First-principles data

Neutral Ga on the Te site (Ga(Te)) in Ga2STe2 in Imm2, #44 (35-atom cell, from the pure elements) was studied in PET-OMat-S (machine-learned potential), where its defect formation energy equals 1.50 eV. Within r²SCAN, a neutral missing N atom (V(N)) in Eu4LiB3N6 in Im-3m, #229 (N-rich) is found to have a defect formation energy of 3.55 eV. Within MACE-MPA-0 (machine-learned potential), neutral Si on the Ge site (Si(Ge)) (next to 2 Ge and 2 Si) in ordered Ge2.5Si4.5C in Pm, #6 (32-atom cell, from the pure elements) is found to have a defect formation energy of -0.11 eV. A neutral O vacancy (site 3 of 3) in K2CO3 in P21/c (24-atom cell, from the pure elements) was studied in MACE-MPA-0 (machine-learned potential) (remark: doubtful: it relaxed to a cell whose proportions differ from the given one's by over 8%), where its defect formation energy equals 5.26 eV. A neutral missing Sc atom (V(Sc)) (12-fold site) in Al2InSc5 in I4/mcm, #140 (32-atom cell, from the pure elements) was studied in GGA-PBEsol, where its defect formation energy equals 2.08 eV. A neutral missing S atom (V(S)) in ordered CuInSe0.5S1.5 in C2, #5 (S-rich) was studied in r²SCAN, where its defect formation energy equals 2.21 eV. Within r²SCAN, a neutral missing Ti atom (V(Ti)) in Ti12O25 in Cm, #8 (Ti-rich) is found to have a defect formation energy of 12.77 eV. A neutral missing N atom (V(N)) in La5CaN6 in C2/m, #12 (site 8j at 0.25 0.33 0.75, N-rich) was studied in r²SCAN, where its defect formation energy equals -0.72 eV. A neutral Ga vacancy (site 5 of 6) in InGa6AlSb8 in P1 (32-atom cell, from the pure elements) was studied in r²SCAN (remark: doubtful), where its defect formation energy equals 2.50 eV. Within r²SCAN, a neutral missing Pd atom (V(Pd)) in dipalladium silicide in Pnma, #62 (site 4c at 0.14 0.25 0.57, Pd-rich) is found to have a defect formation energy of 1.66 eV. A neutral native O interstitial (O(i)) in Sn2PbCaO6 in Amm2, #38 (30-atom cell, from the pure elements) was studied in GGA-PBEsol, where its defect formation energy equals 0.43 eV. Within PET-OMAD-S (machine-learned potential), neutral Se on the As site (Se(As)) in TlAsSe3 in P21, #4 (40-atom cell, from the pure elements) is found to have a defect formation energy of 0.76 eV.